[r²SCAN] Co2CuGe2 (space group #51), (013) face: surface energy γ = 1.54 J/m^2
[r²SCAN] HfTaMn4 (space group P-6m2), (21-30) surface: surface energy γ = 2.43 J/m^2
[r²SCAN] Mn5Ge (space group Cmmm), (131) surface: surface energy γ = 1.38 J/m^2
[r²SCAN+rVV10] ordered InTe0.75Se0.25 (space group #13), (010) face, In2TeSe termination above In2Te2: surface energy γ = 0.45 J/m^2
[r²SCAN] AlCo7 (space group #225), (110) face: surface energy γ = 2.62 J/m^2
[PBEsol] OSc3Zn (space group #221), (111) face: surface energy γ = 1.63 J/m^2
[r²SCAN+rVV10] La2ReO5 (space group I4/m), (101) surface: surface energy γ = 1.16 J/m^2
[r²SCAN] CN3Zr6 (space group #146), (02-21) face: surface energy γ = 2.25 J/m^2
[r²SCAN] Ir3NiY2 (space group #166), (10-11) face, no spin: surface energy γ = 2.05 J/m^2
[r²SCAN+rVV10] Ge2Te (space group Cmcm), (010) surface: surface energy γ = 0.19 J/m^2
[r²SCAN] alpha-As2BaZn2 (space group #62), (012) face: surface energy γ = 0.67 J/m^2
[r²SCAN+rVV10] GaNaSe4Zn2 (space group #121), (110) face: surface energy γ = 0.47 J/m^2